Computed values

HfVAl2 (P4/mmm) by r²SCAN -> DOS within ~0.4 eV of E_F 0.669 states/eV per atom
Sr3In2O5F2 (I4/mmm) by r²SCAN -> formation energy -2.8 eV atom⁻¹
BaPd (Cmcm) by r2SCAN+SOC (remark: The undoped crystal's own electrons and holes change the coefficient by 10 μV/K or more up to 10²⁰ per cm³ at 300 K, up to 10²¹ at 600 K and up to 10²¹ at 900 K, and the second set's often at heavier doping and lower temperature too. Those values hang on the overlap, and on giving electrons and holes the same relaxation time) -> Seebeck coefficient S of the undoped material at room temperature 28 uV/K, Seebeck coefficient S of the undoped material at 600 K 21 uV/K, Seebeck coefficient S of the undoped material at 900 K 6 uV/K
γ-dicalcium germanate by r²SCAN -> Fröhlich coupling constant α_h 7.0, dimensionless Fröhlich coupling strength for conduction electrons 2.0
PtCu3 (I4/mmm), (100) facet, 7.4 Å thin film by GAM -> DOS within ~0.2 eV of E_F 0.314 states/eV per atom
BaSnSi2O6 (Cmcm), electrons by HSE06+SOC -> 600 K Seebeck coefficient when doped to 1e+18 carriers per cubic centimeter -624 uV/K, 600 K Seebeck coefficient when doped to 1e+19 carriers per cubic centimeter -426 uV/K, 600 K Seebeck coefficient when doped to 1e+20 carriers per cubic centimeter -235 uV/K, 600 K Seebeck coefficient when doped to 1e+21 carriers per cubic centimeter -84 uV/K
Pa6UN12 (R-3) by r2SCAN shifted to the HSE06 gap -> photon energy at which the direct absorption coefficient reaches 1 μm⁻¹ 2.88 eV, calculated energy difference ΔE (absorption onset minus band gap) 0.11 eV, photon energy at which the direct absorption coefficient reaches 10 μm⁻¹ 3.38 eV, direct absorption coefficient at 589 nm 0.00 per μm, maximum theoretical PV efficiency for a 0.5-micrometer-thick absorber (direct absorption only) 5.8 %
Ba2Pt4AgSn3 (P-4m2) by r²SCAN -> total DOS at the Fermi energy calculated with SOC 0.51 per eV per atom
87R-carborundum, uniaxial strain ε = -0.75% along [1-100] by PBEsol -> calculated direct band gap 2.973 eV; vs measured: unstrained SiC (cubic, F-43m): smallest direct gap 6.0 eV (300 K)
UNi4In (F-43m) by r²SCAN -> zz component of the Ni electric-field-gradient tensor in its principal axis system -4.78 ×10²¹ V/m², EFG asymmetry parameter η at the Ni site 0.13, unsigned quadrupole coupling constant (QCC) of Ni 18.7 MHz, maximum nickel nuclear quadrupole resonance (NQR) frequency 9.38 MHz, zz component of the In electric-field-gradient tensor in its principal axis system 0.23 ×10²¹ V/m², EFG asymmetry parameter η at the In site 0.00
CaSn2O3 (Pnma), (010) surface, ending in Sn over O, from the bulk band edges by r2SCAN+rVV10 -> surface ionization energy 5.0 eV
Co2RhAl (P4/mmm) by PET-OMat-S (machine-learned potential) -> lowest optical-branch frequency at the BZ center (negative for an imaginary mode) 112.9 cm-1
FeCrO3 (R32), (11-23) facet by r2SCAN+U -> surface energy σ 1.7 J/m^2
Zr20Si13 (P2/m) by r²SCAN -> atomic volume 19 Å³/atom
half-Heusler TmPtSb by r²SCAN -> quadrupole coupling eQV_zz of ¹²¹Sb 0.00 mm/s
InP (110) (F-43m)/ZnTe (110) (F-43m) interface by HSE06 (remark: this method missed its lab check) -> conduction band offset of InP with respect to ZnTe -1.06 eV
TiCoZnAl (F-43m) by r²SCAN -> bulk modulus K 139 GPa
Lu2Sn2O7 (Fd-3m) by r²SCAN -> net magnetization 0.0 Bohr magnetons per atom
MoMn2B4 (Immm) by r²SCAN -> magnetic moment at the Mo site -0.09 μ_B, magnetic moment at the Mn site 2.21 μ_B
Ti6MoIr5 (Cmmm) by r²SCAN -> ε′(633 nm) 15, absorptive part ε_2 of the complex permittivity for 633 nm light 33
α-quartz SiO2 (P3221), C on O's site next to F on O's site by HSE06 (remark: C_O–F_O(+1) has rearranged away from the named sites) -> association energy for (C_{O}–F_{O})^{+1} from C_{O}^{0} + F_{O}^{+1} (positive means attraction) 0.58 eV
Ra2CeO4 (Pbam) by r²SCAN -> hull distance 23 meV atom⁻¹, atomization energy per atom 5.72 eV atom⁻¹, density ρ 7.89 g/cm3, E_form (SOC) -3.114 eV atom⁻¹
BaMg2Ga6 (Immm) by r²SCAN -> width of the hyperbolic region 0.00 eV, interband ε_2 averaged over 800–2500 nm 27
BaCuCoF6 (C2), (100) surface, 11.2 Å film by HSE06 -> maximum local spin moment 2.762 μ_B